DFT results

| compound | symmetry | system | functional | remark | formation energy (E$_F$ = E$_g$/2) [eV] |
|---|---|---|---|---|---|
| scheelite-type KTcO$_4$ | - | O vacancy (V$_\text{O}$), defect formation energy minimized over growth conditions | r2SCAN with HSE06 band edges | further charges may be stable | 1.19 |
| Ag$_2$CdSiTeSe$_3$ | Cm | Se vacancy (V$_\text{Se}$), at (0.85, 0, 0.7) on Wyckoff site 2a, growth optimized to form this defect | r2SCAN+rVV10 with HSE06 band edges | - | 1.30 |
| 4H-SiC | - | Ar interstitial (Ar$_\text{i}$), defect formation energy minimized over growth conditions | r2SCAN with HSE06 band edges | - | 14.63 |
| Li2Ba2SbAs | P-6m2 | Sb vacancy, in the growth that favours it most | r2SCAN+rVV10 with HSE06 band edges | further charges may be stable | 0.04 |
| MgBeSi$_2$P$_4$ | I-4 | Mg-site Li (Li$_\text{Mg}$), defect formation energy minimized over growth conditions | r2SCAN with HSE06 band edges | further charges may be stable | 0.66 |
| barylite-1O (BaBe$_2$Si$_2$O$_7$) | - | Ba-site K (K$_\text{Ba}$), defect formation energy minimized over growth conditions | r2SCAN with HSE06 band edges | further charges may be stable | -0.72 |
| CaSc$_2$O$_4$ | Fd-3m | O self-interstitial (O$_\text{i}$), defect formation energy minimized over growth conditions | r2SCAN with HSE06 band edges | further charges may be stable | 1.86 |
| HfI$_4$ | C2/c | Hf-site Al (Al$_\text{Hf}$), defect formation energy minimized over growth conditions | r2SCAN+rVV10 with HSE06 band edges | - | 1.89 |
| AlN | - | N-site C (C$_\text{N}$), defect formation energy minimized over growth conditions | r2SCAN with HSE06 band edges | - | 1.30 |
| MgIn2SnAs4 | I-42m | In vacancy, in the growth that favours it most | r2SCAN+rVV10 with HSE06 band edges | further charges may be stable | 2.16 |
| GeNb$_2$Te$_4$ | P2$_1$/c | Te-site Se (Se$_\text{Te}$), Wyck. 4e, frac. coords 0.37 0.74 0.12, defect's lowest-energy growth limit | r2SCAN+rVV10 with HSE06 band edges | - | 0.09 |
| BiSiSe3 | R-3 | Sb on Se's site, in the growth that favours it most | r2SCAN+rVV10 with HSE06 band edges | further charges may be stable | 0.36 |